Re₂SSeTe₂ [No. 156] by rVV10 -> conventional cell volume 137.4 Å³, number of formula units Z 1
Cs2In2(Te4O10)(TeO3)2 [P-1] by vdW-DF3-opt2 -> cell volume (26 atoms) 464.1 Å³
TiMo₄Cr [No. 12] by r2SCAN -> unit cell volume 180.0 Å³, number of formula units Z 2
ordered TaTe₁.₂₅S₀.₇₅ [No. 8] by r2SCAN+rVV10 -> cell volume V (24 atoms) 593.4 Å³, volume per atom 24.73 Å³
Cs₂Ba₉Se₉ [No. 139] by r2SCAN -> unit cell volume (40 atoms) 1707 Å³
ScNi4Li [F-43m] by PBEsol -> unit-cell volume (Z = 4) 297.8 Å³, volume per atom 12.41 Å³
C₂₀H₁₄N₂ [No. 4] by r2SCAN+rVV10 -> unit cell volume 684.7 Å³, number of atoms in the cell 72
GeSi3C3Sn [P3m1] by r2SCAN+rVV10 -> conventional cell volume 112.2 Å³, number of atoms in the cell 8
Y₃Cu₄Zn₂ [No. 12] by r2SCAN -> unit-cell volume 338.4 Å³, number of formula units Z 2
BeSiN2 [Pna21] by HSE06 -> conventional cell volume 397.0 Å³, number of formula units Z 12
ordered Zr₀.₅Ti₀.₅O₂ [No. 31] by PET-MAD-S 1.6 (machine-learned potential) -> conventional cell volume 226.7 Å³, number of atoms in the cell 12, volume per atom 18.89 Å³
Ca₂TaVO₆ [No. 11] by r2SCAN+U -> unit cell volume (20 atoms) 233.8 Å³
HfTiMn₂Cu₈Ga₄ [No. 139] by PBEsol -> unit-cell volume 421.9 Å³, number of formula units Z 2
Ba₅Sb₂P₂ [No. 9] by PET-OMAD-S (machine-learned potential) -> unit cell volume 1277 Å³, number of formula units Z 4
CaMgTl₂Al [No. 22] by r2SCAN -> cell volume 509.1 Å³, number of atoms in the cell 20
ordered Ge₀.₁₂₅Si₀.₈₇₅ [No. 156] by OFR2 -> volume of the unit cell 161.8 Å³, number of atoms in the cell 8
HfSi₄C₅ [No. 82] by PBEsol -> volume of the unit cell (Z = 2) 225.8 Å³
Pb2CdTe3 [Immm] by vdW-DF-C09 -> cell volume V 381.5 Å³, number of formula units Z 2
Sn₃S₂Se₄ [No. 156] by PBE+D3(BJ) -> volume of the unit cell 221.0 Å³, number of formula units Z 1
LiBaP [P-6m2] by r2SCAN+rVV10 -> cell volume V (3 atoms) 75.30 Å³
K2AuSb [Cmcm] by r2SCAN+rVV10 -> cell volume (16 atoms) 525.8 Å³
hexagonal WC [P-6m2] by r2SCAN -> unit cell volume (Z = 1) 20.90 Å³, volume per atom 10.45 Å³
Mn₃Ru₃BAs₂ [No. 189] by r2SCAN -> volume of the conventional unit cell (9 atoms) 118.2 Å³
PbIn₂S₄ [No. 62] by r2SCAN+rVV10 -> unit cell volume (Z = 4) 621.6 Å³